Calculated properties

Crystal; Space group; System; Functional; Remark; Result
antiperovskite Ba3SnO; Pm-3m; +3% uniaxial strain along [001]; r²SCAN; -; calculated band gap 0.00 eV
Ba4TeI4; C2/m; (010) surface, slab thickness = 4.9 Å; GGA-PBEsol; -; density of states within about 0.2 eV of the Fermi level 0.517 states/eV per atom
Ti2SnO6; Pbcn; -; r²SCAN+rVV10; -; calculated band gap 3.10 eV
Nb3AuGa; P213; -; r²SCAN; -; "reflectance (450 nm) 57 %; reflectance (550 nm) 61 %; reflectance (633 nm) 60 %; reflectance (650 nm) 60 %"
SrTiPt2Zn; I-4m2; -; r²SCAN; -; volume 20.1 Å³/atom
MnNi6Ir2; P-1; -; r²SCAN; -; "elastic constant (C44) 113 GPa; elastic constant (C55) 98.0 GPa; elastic constant (C66) 115 GPa; elastic constant (C14) 10.7 GPa; elastic constant (C15) 31.3 GPa; elastic constant (C16) -17.5 GPa"
Fe5B2; Cmmm; -; r²SCAN; -; "permittivity at 633 nm (ε1) 1.7; permittivity at 633 nm (ε2) 25"
Pb3CdSSe3; P4mm; under biaxial strain of +1% in the (001) plane; rSCAN; -; calculated band gap 0.21 eV
YSc2AgN; P4/mmm; -; r²SCAN; -; "magnetisation 0.12 T; spin polarisation at Fermi level 23 %"
MnCdSe2; P-3m1; superlattice with a 1 + 1 repeat; MACE-MPA-0 (machine-learned potential); -; energy of formation -0.43 eV/atom
BaCuBr5; C2/c; -; r²SCAN+rVV10 shifted to the HSE06 gap; -; "refractive index at 589 nm (at 32° from c) 1.87; refractive index at 589 nm (at 56° from a) 1.85; refractive index at 589 nm (along b) 3.57"
La2SiO5(−101)–Ni(001) interface; -; -; r²SCAN+rVV10; -; spacing 1.63 Å
Ca2ZnAsN; P21/m; at a temperature of 600 K; r²SCAN; -; "cubic forces at classical thermal displacements percent of harmonic 27; four phonon percent of heat carrying phonons scattering 10; tunnelling percent of conductivity 12"
Rh2Sn3Si; Fmm2; -; PET-OMat-S (machine-learned potential); -; energy of formation -0.32 eV/atom
Y6GaTe3S2; C2/m; -; r²SCAN+rVV10; -; "permittivity at 633 nm (ε1) 1.6; permittivity at 633 nm (ε2) 8.5"
Ca2Pd2AgIn5; P4/mbm; -; r²SCAN; -; "mean Bader basin volume (Ca) 14.3 Å³; mean Bader basin volume (Pd) 23.3 Å³; mean Bader basin volume (Ag) 23.4 Å³; mean Bader basin volume (In) 25.1 Å³"
HfZrB4; P6/mmm; -; r²SCAN; -; "unscreened plasma energy of free electrons 4.59 eV; least unscreened plasma energy over polarisations 4.30 eV; lowest plasmon 21.58 eV; sunlight absorbed by an opaque piece 45 %; daylight through a 10 nm film 22 %; width of hyperbolic range 0.00 eV"
La2MnSb4; P-4m2; -; r²SCAN+SOC; -; orbital moments (spins along a, La) 0.000 μB
BaCu2GeSe4; P3121; Mg on Cu's site, in the growth that favours it most; r²SCAN+rVV10 with HSE06 band edges; further charges may be stable; formation energy with Fermi level in mid gap 0.84 eV
wurtzite MgSe; P63mc; (10-10) surface, ending in MgSe over MgSe, from the bulk band edges; HSE; -; surface electron affinity 3.23 eV
Mg2IrPt; Fm-3m; -; r²SCAN; -; "states at Fermi level with spin-orbit coupling 0.30 per eV per atom; cohesive energy with spin-orbit coupling 4.33 eV/atom"
CaMn6As4; P-6m2; -; r²SCAN; -; "electrons per atom (filled shells, Mn 3d) 5.6; band centre from the Fermi level (filled shells, Mn 3d) -3.28 eV; electrons per atom (filled shells, As 4s) 1.7; band centre from the Fermi level (filled shells, As 4s) -11.85 eV; electrons per atom (filled shells, As 4p) 4.4; band centre from the Fermi level (filled shells, As 4p) -3.88 eV"
C13H16O2; C2; -; r²SCAN+rVV10; -; "mean Bader basin volume (C) 9.3 Å³; mean Bader basin volume (H) 6.5 Å³; mean Bader basin volume (O) 16.3 Å³"
CaAu4As; F-43m; -; r²SCAN; -; "wavelength (dip in reflectance) 490 nm; reflectance (dip in reflectance) 47 %"
ScPtSi; Pnma; -; r²SCAN; -; "mean linear thermal expansion (1000 K) 9.6 ppm/K; mean linear thermal expansion (1300 K) 9.7 ppm/K"
CaRhGe; P21/c; -; r²SCAN; -; "mean Bader basin volume (Ca) 13.7 Å³; mean Bader basin volume (Rh) 24.4 Å³; mean Bader basin volume (Ge) 21.7 Å³"
LaSi/HfO2 gate stack; -; -; r²SCAN; a learned potential made the glass; "work function of the parted electrode 2.63 eV; unrelaxed work of separation 2.87 J/m²"
PtH2Cl6; C2/c; -; r²SCAN+rVV10 shifted to the HSE06 gap; -; "refractive index at 589 nm (nearly perpendicular to the bc plane) 2.05; refractive index at 589 nm (along b) 2.12; refractive index at 589 nm (at 3° from c) 2.28"
ordered Hg0.25Zn0.75S0.25Se0.75; Cm; under biaxial strain of +1.2% in the (001) plane; Stillinger-Weber (force field); -; "energy relative to the unstrained cell 2.127 meV/atom; mean in-plane stress, positive in tension 1.212 GPa"
RbAgHfTe3; P21/m; -; r²SCAN+rVV10; -; "mean Bader basin volume (Rb) 28.5 Å³; mean Bader basin volume (Ag) 21.2 Å³; mean Bader basin volume (Hf) 15.1 Å³; mean Bader basin volume (Te) 41.9 Å³"
Ag2Nb2(P2O7)3; P63/m; -; r²SCAN; -; calculated least direct gap 1.39 eV
ZnGa2Se2S2; C2; -; r²SCAN; -; highest polar longitudinal frequency 367 cm-1